r2SCAN with spin–orbit coupling gives NaPbVO5 in C2/c a SOC-induced valence-band spin splitting of 0.00 meV, a linear-in-k valence-band spin-splitting parameter of 0.00 eV Å, a CB spin splitting of 0.00 meV and a spin-splitting parameter α of the conduction band of 0.00 eV Å. r2SCAN+U+rVV10 predicts that Ni(HSeO3)2·4H2O in C2/c, No. 15 has an occupation n_2p per O atom of 5.0 and an occupied O 2p band center relative to the valence band maximum of -3.32 eV. r2SCAN meta-GGA predicts that SmPtP in P-6m2, No. 187 has an elastic stiffness constant C11 of 239 GPa, an elastic stiffness constant C12 of 142 GPa, an elastic stiffness constant C13 of 86.0 GPa, an elastic stiffness constant C33 of 156 GPa and an elastic stiffness constant C44 of 57.3 GPa. r2SCAN+U gives potassium tetrafluorocobaltate(II) (K2CoF4) in C2/m, No. 12 a volume per atom of 15.4 A^3/atom. r2SCAN+rVV10 gives the (10-1) surface of KTlS in P21/m an E_vac − E_VBM of 3.28 eV. r2SCAN shifted to the HSE06 gap predicts that Li3BaTcN3 in R-3 has a theoretical absorption threshold measured from the band-gap energy of 0.11 eV, a threshold energy for direct absorption of 10 per micrometer of 1.49 eV, a direct-transition absorption coefficient α(589 nm) of 30 per μm and a η_max of an ideal 0.5 μm thick solar cell (direct transitions only) of 29.7 %. r2SCAN meta-GGA gives Sr3Ag2Zn9 in Immm, No. 71 a resistivity–mean free path product along the worst axis of 22.3 ×10⁻¹⁶ Ω m². TM predicts that Ba2ScHfO6 in Fm-3m, No. 225 has a DOS near EF (about ±0.2 eV) of 0.698 states/eV per atom. r2SCAN meta-GGA gives TiPN3 in C2/c, No. 15 (remark: has imaginary modes; without LO-TO splitting) a highest Γ-point phonon frequency of 1022 1/cm. r2SCAN meta-GGA predicts that La2Pd5Ga4 in Fmmm has a magnitude of the Ga quadrupole coupling constant of 35.5 MHz and a frequency of the uppermost Ga NQR line of 18.0 MHz. HSE06 with spin–orbit coupling gives conduction electrons in C15 Laves phase BaPd2 in Fd-3m, No. 227 an absolute Seebeck coefficient S(T = 600 K) at doping level N = 1e+18 cm⁻³ of -41 μV K⁻¹, an absolute Seebeck coefficient S(T = 600 K) at doping level N = 1e+19 cm⁻³ of -41 μV K⁻¹, an absolute Seebeck coefficient S(T = 600 K) at doping level N = 1e+20 cm⁻³ of -44 μV K⁻¹ and an absolute Seebeck coefficient S(T = 600 K) at doping level N = 1e+21 cm⁻³ of -54 μV K⁻¹. r2SCAN meta-GGA gives TiIrP in P21/m a closest Ir–P contact distance of 2.29 Å and a closest Ti–P contact distance of 2.51 Å. r2SCAN+rVV10 predicts that Ba3PbSe4 in Pm-3m, No. 221 has a volume per atom of 34.3 A^3/atom. GGA-PBEsol gives IrRh3 in P-6m2 a product of resistivity and electron mean free path in the ab plane of 4.514 10⁻¹⁶ Ω m² and a (ρλ)_c of 2.919 10⁻¹⁶ Ω m². r2SCAN+rVV10 predicts that trigonal discandium carbide (01-11)/tetragonal tungsten disilicide (001) has an interfacial work of separation of 3.71 J/m^2, a shortest interfacial contact distance of 1.81 Å and a contact potential difference (CPD) of -1.42 eV. r2SCAN+rVV10 gives CsPbPuS3 in P21/m, No. 11 a hole eff. mass (b direction) of 0.48 m_e, an effective mass of holes in a direction inclined at 16° to [10−1] of 18 m_e and an effective mass of holes in a direction inclined at 7° to [101] of 44 m_e. HSE06 hybrid DFT predicts that MgGa2 in R-3m (remark: without LO-TO splitting) has a highest Γ-point phonon frequency of 274 1/cm. r2SCAN+rVV10 predicts that Ag3Sn3Ge2P6 in I-43m, No. 217 has a total magnetic moment per atom of 0.00 μB/atom. HSE06 hybrid DFT predicts that Mg4LaAl3 in P4/mmm, No. 123 has a volume per atom of 24.1 A^3/atom. r2SCAN with HSE06 band edges gives K on Ba's site in BaSnF6 in R-3 (remark: further charges may be stable) a (0/-1) acceptor level above the valence band of 2.26 eV and a (0/-1) acceptor level below the conduction band of 5.59 eV. B1WC predicts that aluminum orthophosphate (AlPO4) in F-43m, No. 216 (on the lattice of AlVO4) has a theoretical lowest direct band-gap energy E_dir of 5.997 eV. r2SCAN meta-GGA gives the (1 0 0) surface of MgPb4S4Se in Imm2, No. 44 (4.1 Å film) a surface energy per unit area of 0.27 J/m^2. r2SCAN+rVV10 gives rutile ruthenium dioxide (101)/tetragonal bismuth oxyselenide (112) (remark: this method failed a lab check: work of separation) an interfacial work of separation of 0.62 J/m^2. r2SCAN with HSE06 band edges gives interstitial Rb in RbZn4(BO3)3 in P2/c (remark: further charges may be stable) an unpaired-spin count for q = +1 of 0.00 and an unpaired-spin count for q = 0 of 1. r2SCAN+rVV10 and r2SCAN gives ordered GaSb0.5As0.5 in I-42d, No. 122 an electron Fröhlich parameter αe of 0.032, a polaron binding energy for electrons of 1.0 meV, an electron polaron effective mass of 0.041 m_e, a Fröhlich polaron coupling constant for holes of 0.086, an Eb (hole polaron) of 2.8 meV and an effective LO phonon energy ħω_LO of 32 meV. r2SCAN meta-GGA predicts that tetragonal Fe3B in I-4 (at 600 K) has a 50% thermal conductivity accumulation frequency at 100 nm grain size of 97 1/cm and a 90% thermal conductivity accumulation frequency at 100 nm grain size of 218 1/cm. r2SCAN meta-GGA gives the (001) surface of Mo4Fe4GeSi3 in Pmn21 a surface energy per unit area of 2.58 J/m^2. r2SCAN meta-GGA predicts that Mg3Au4Ga2 in C2/m, No. 12 has a density of states at the Fermi level with spin-orbit coupling of 0.27 per eV per atom. PBEsol with spin–orbit coupling predicts that NiAs-type CuSn in P63/mmc, No. 194 has a highest phonon energy ħω_max of 30 meV. HSE06 hybrid DFT gives C22H16Cl4CuS18 in P-1, No. 2 a magnitude of the largest Cu magnetic moment within atomic spheres of 0.63 Bohr magnetons. r2SCAN+D3(BJ) gives OsHBr2Cl4 in C2/m, No. 12 a total magnetic moment per atom of 0.38 μB/atom. r2SCAN+U gives Ba3LaMo3O12 in P-1, No. 2 a theoretical band gap of 1.20 eV.